Calculated properties

Q: What does r²SCAN+rVV10 give for tetragonal Cs3In4Sb4 in I4/mmm?
A: The enthalpy of formation is -0.44 eV atom⁻¹.

Task: estimate the DFT-PBEsol result for hexagonal ordered MoAs0.5Sb0.5 in P-6m2.
Answer: enthalpy of formation -0.03 eV atom⁻¹

Q: What does r²SCAN+rVV10 give for triclinic TmAg2AsS4 in P1?
A: The enthalpy of formation is -0.85 eV atom⁻¹.

Task: estimate the DFT-r2SCAN result for Cs3Sb7 in P21/m.
Answer: enthalpy of formation -0.39 eV atom⁻¹

Q: What does r²SCAN+rVV10 give for NaTiF4 in P21/c?
A: The enthalpy of formation is -3.50 eV atom⁻¹.

Q: What does r²SCAN+rVV10 give for Ag2Se in Cmcm?
A: The enthalpy of formation is -0.09 eV atom⁻¹.
As measured, Ag2Se (P212121) has a formation enthalpy of -37.67 kJ/mol.

Task: estimate the r²SCAN+rVV10 result for cubic Rb3CuI4 in I-43m (no spin).
Answer: enthalpy of formation -1.28 eV atom⁻¹

Q: What does SevenNet-0 (machine-learned potential) give for RuW2MoC4 in Pmm2?
A: The enthalpy of formation is 0.14 eV atom⁻¹.

Q: What does r²SCAN+rVV10 give for tetragonal La2ZnSb4 in P-4m2?
A: The enthalpy of formation is -0.95 eV atom⁻¹.

Q: What does DFT-r2SCAN give for hexagonal La2Pt3Zn in P63/mmc?
A: The enthalpy of formation is -1.04 eV atom⁻¹.

Q: What does r²SCAN+U+rVV10 give for orthorhombic NiMn2Cl6 in Pnnm?
A: The enthalpy of formation is -1.41 eV atom⁻¹.

Q: What does DFT-r2SCAN give for rhombohedral NaRuF6 in R-3?
A: The enthalpy of formation is -2.33 eV atom⁻¹.